ZnNi9Si2AsO16 [#166] by r²SCAN+U → mass per unit volume 5.80 g/cm^3, decomposition energy (negative if stable) 73 meV/atom, density of states at the Fermi level 0.35 per eV per atom
SrHg2O2Cl2 [#14], at T = 600 K by r2SCAN meta-GGA → κL along a 0.68 W/(m K), b-direction phonon thermal conductivity kph 0.66 W/(m K), κ_lat (c axis) 0.62 W/(m K)
Sr3Li2Fe2O5Se2 [#139] by TASK → net magnetization 0.70 Bohr magnetons per atom
Tl2ZnSe4 [#82] by HSE06 hybrid DFT → computed energy band gap 1.00 eV
strontium aluminum fluoride [#19] by r2SCAN meta-GGA → absolute value of eQV_zz/h at the aluminum nucleus 5.54 MHz, highest Al NQR frequency 1.66 MHz
PdPt2Zn3 [#123] by r2SCAN meta-GGA → real dielectric function ε1(633 nm) -5.4, imaginary part of the relative permittivity at 633 nm 14
Cd2Sn2AsP3 [#5], interstitial H atom (H_i), under the most favorable growth conditions for the defect by r²SCAN+rVV10 with HSE06 band edges → formation energy at the VBM for charge state +1 0.69 eV, formation energy at the VBM for charge state 0 1.65 eV, formation energy at the VBM for charge state -1 2.83 eV
In2MoO6 [P42/mnm], interstitial In by DD-RSH-CAM → (3+/2+) charge transition level above the VBM 2.42 eV, (3+/2+) charge transition level below the CBM 0.69 eV
SrCuIn5 [#123] by r2SCAN meta-GGA → L* (CIELAB colour) 90, CIELAB a* (+ red, − green) -1, color parameter b* 3, CIE 1976 a,b chroma 3
Ca2Pt4Al3Si [P-4m2] by r2SCAN meta-GGA → density of states at the Fermi level 0.45 per eV per atom
KCuO2 [Cmcm], at 600 K by r2SCAN meta-GGA → median phonon mean free path for heat conduction 3.2 nm, median group velocity of heat-carrying phonons 3.6 km s⁻¹, τ_median of heat-conducting phonons 0.74 ps
Sr4Po3S [#221] by DFT (PBEsol) → frequency of the lowest Γ-point optical mode (negative values denote imaginary frequencies) -47.22 1/cm, mean high-frequency relative permittivity 6.622, long-wavelength refractive index n∞ averaged over polarisation directions 2.573, Δn (ne − no) 0.000
YAg7Zn5 [#44] by r2SCAN meta-GGA → ε″ (interband, 0.5 eV) 117, ε″ (interband, 0.75 eV) 76, ε″ (interband, 1 eV) 58, ε″ (interband, 1.25 eV) 33, ε″ (interband, 1.5 eV) 20, ε″ (interband, 2 eV) 12
Ra3CaSn2O6 [#164] by r²SCAN shifted to the HSE06 gap → computed absorption onset energy minus bandgap 0.30 eV, direct absorption edge (α = 10 μm⁻¹) 2.90 eV, α_direct at λ = 589 nm 0.00 per μm, ideal PCE at 0.5 μm absorber thickness (direct transitions only) 6.0 %
Sr4GaSn3 [#25] by r2SCAN meta-GGA → L* (CIELAB colour) 73, CIELAB a* (+ red, − green) -4, color parameter b* 2, CIE 1976 a,b chroma 4
TaGe [#198] by PBEsol + spin-orbit coupling → dimensionless electron–phonon coupling (EPC) strength λ 0.32, percentage of the electron-phonon coupling constant λ from the three lowest branches 24 %, superconducting critical temperature Tc 0.00 K, superconducting critical temperature Tc (anisotropic calculation) 0.00 K, electronic heat capacity coefficient renormalised by electron-phonon coupling 2.1 mJ/(K² mol of formula units), DOS at EF summed over both spin channels 0.34 per eV per atom
CsAgBi2O4 [C2/m] by r²SCAN+rVV10 → ΔEf -1.16 eV atom⁻¹
BaAu2SbAs(010) [#11], top layer BaAu2SbAs, then BaAu2SbAs by r²SCAN+rVV10 → mean tensile surface stress (τ11 + τ22)/2 1.8 N/m
PdCd [#51], at the lattice parameters of PdAg by DFT-LDA → computed energy band gap 0.00 eV
SrAu8Bi3 [#156] by r2SCAN meta-GGA → 400–700 nm absorption cross section per volume of a sphere in water in the small-particle limit 13 μm²/μm³, 700–1350 nm absorption cross section per volume of a sphere in water in the small-particle limit 3.4 μm²/μm³
LaCrTeO6 [#163] by r²SCAN+U → average Bader volume per La atom 19.2 Å³, average Bader volume per Cr atom 7.7 Å³, average Bader volume per Te atom 8.5 Å³, average Bader volume per O atom 14.2 Å³
Y3CoSn2 [#62] by r2SCAN meta-GGA → density of states at the Fermi level 0.53 per eV per atom
ordered ZnSe0.8Te0.2 [#119], -1% (100) biaxial strain by DFT (PBEsol) → frequency of the lowest Γ-point optical mode (negative values denote imaginary frequencies) 45.28 1/cm
FePS [#10] by r2SCAN meta-GGA → L* (CIELAB colour) 74, CIELAB a* (+ red, − green) 1, color parameter b* -3, CIE 1976 a,b chroma 3
Zn2GeTe4 [#121], at T = 600 K by r²SCAN+rVV10 → grain-interior phonon thermal conductivity parallel to a at 100 nm grain size 1.2 W/(m K), b-axis lattice thermal conductivity of a single 100 nm grain 1.2 W/(m K), intragranular κ_lat along the c axis (grain size 100 nm) 1.8 W/(m K)
Ba3Mg2Cu2As4 [#164], uniaxially strained by +2% along [11-20] by HSE06 hybrid DFT → unit-cell parameter a 4.431 angstrom, c lattice constant 16.80 angstrom, mass per unit volume 5.099 g/cm^3, mean nearest-neighbor separation 2.810 angstrom, distance from magnesium to the closest atom in its first coordination shell 2.682 angstrom, distance from magnesium to the furthest atom in its first coordination sphere 2.706 angstrom
c-indium(III) oxide, Hf-F pair (Hf_In–F_i) by HSE06 hybrid DFT (remark: Hf_In–F_i can rearrange into a lower defect; F_i can rearrange into a lower defect) → binding energy (Hf_In⁺ + F_i⁰ ⇌ (Hf_In-F_i)⁺, energy released on pairing) 0.48 eV, binding energy (Hf_In⁺ + F_i⁻ ⇌ (Hf_In-F_i)⁰, energy released on pairing) 0.76 eV
Ga2O3 [C2/m], Si migration by the vacancy mechanism, β-phase, on Ga's site, paired with a vacancy of Ga, charge -2 by HSE06 hybrid DFT (remark: r2SCAN's barrier changed by +0.40 eV from the smaller supercell to the larger, so it may not be converged in the cell's size) → migration energy for two-dimensional diffusion in the (1 0 0) plane 3.23 eV, energy of the highest saddle point for an impurity jump 3.27 eV
AgAlS2(110) (I-42d) deposited on In4Se3(100) (Pnnm) by r²SCAN+rVV10 → ideal work of separation 1.06 J m-2, shortest nearest-neighbour distance across the interface 2.41 angstrom, potential step due to the interface dipole -0.02 eV
Pd9In2Sn [P4/mmm] by r2SCAN meta-GGA → real dielectric function ε1(633 nm) -13, imaginary part of the relative permittivity at 633 nm 31
K4Sc3RuO8 [#166] by r2SCAN meta-GGA → effective mass of electrons 38.00 m₀
arsenic(III) oxide [#4] by r²SCAN+rVV10 → electron effective mass me* at 15° from a 0.83 m₀, electron effective mass at 15° from c* 1.4 m₀, electron effective mass along b 7.1 m₀